Within r2SCAN+rVV10, CaLa2GaN [P4/mmm] is found to have an ε′(633 nm) of 5.7 and an imaginary part of the dielectric constant at a wavelength of 633 nm of 18. Within r2SCAN with HSE06 band edges, interstitial Pb in cerussite (PbCO3) [Pnma] (remark: further charges may be stable) is found to have a ZPL (h⁺ capture at q = 0) of 3.06 eV, a lattice reorganization energy λ (h⁺ capture, initial q = 0) of 0.79 eV, a mean phonon energy of the q → q + 1 hole-capture transition with q = 0 of 47 meV, a lower bound on the electron–phonon coupling strength (Huang–Rhys S) for hole capture at defect charge 0 of 16.7 and an emission peak energy for radiative hole capture in charge state 0 of 2.27 eV. Ba2RhSb [Amm2] was studied in r2SCAN+rVV10, where its average net Bader charge per Ba atom equals 1.15 e, its average net Bader charge per Rh atom equals -1.19 e and its average net Bader charge per Sb atom equals -1.11 e. Within r2SCAN + SOC, mobile holes (h⁺) in potassium lutetium sulfide [R-3m, rhombohedral] is found to have a thermopower at 900 K for a doping level of 1e+18 cm⁻³ of 698 μV K⁻¹, a thermopower at 900 K for a doping level of 1e+19 cm⁻³ of 500 μV K⁻¹, a thermopower at 900 K for a doping level of 1e+20 cm⁻³ of 306 μV K⁻¹ and a thermopower at 900 K for a doping level of 1e+21 cm⁻³ of 138 μV K⁻¹. Ca5ClO12V3 apatite was studied in r2SCAN shifted to the HSE06 gap, where its long-wavelength index of refraction equals 1.91, its high-frequency dielectric constant ε∞ equals 3.66, its refractive index at 589 nm equals 1.95, its optical birefringence (λ → ∞) equals 0.018, its birefringence at 589 nm equals 0.020 and its reciprocal dispersive power equals 31. Ca3Si2Zn9 [Immm, orthorhombic] was studied in r²SCAN, where its Zn 3d PDOS per atom integrated over occupied states equals 10, its normalized first moment of the occupied Zn 3d projected density of states about EF equals -7.62 eV, its Si 3p PDOS per atom integrated over occupied states equals 4.1 and its normalized first moment of the occupied Si 3p projected density of states about EF equals -3.27 eV. Within r2SCAN+rVV10, Au(111) on Ca2Ge(011), fit 2 is found to have a closest atomic contact across the interface of 2.53 Å and an interface dipole (ID) of 2.72 eV. MnSO3 [R-3] was studied in r2SCAN+U shifted to the HSE06 gap, where its direct absorption onset at α = 1 μm⁻¹ equals 5.61 eV, its calculated excess of the optical onset over the energy gap equals 0.10 eV, its direct absorption onset at α = 10 μm⁻¹ equals 5.78 eV, its α at 589 nm (direct transitions only) equals 0.00 per μm and its theoretical maximum power conversion efficiency of a 0.5 μm thick solar cell from direct absorption equals 0.0 %. Within r2SCAN+rVV10 with dielectric-dependent hybrid r2SCAN band edges, a film of AlInP2(112) [zincblende (110)] on InGaAs2(100) [zincblende (110)], fit 4 (remark: not checked against measurements) is found to have a valence band offset ΔEv (positive if lower in the substrate) of -0.90 eV and a conduction band offset ΔEc (positive if lower in the substrate) of 0.89 eV. Within PET-OMat-S (machine-learned potential), Fe5W3 [R32, rhombohedral] is found to have an atomic volume of 13.0 Å³/atom. Within r²SCAN, In4OP4Zn [R3m, rhombohedral] is found to have an atomic volume of 23.3 Å³/atom. Within r2SCAN+D3(BJ), C16H11IO [P1, triclinic] is found to have an E_f of -0.08 eV per atom.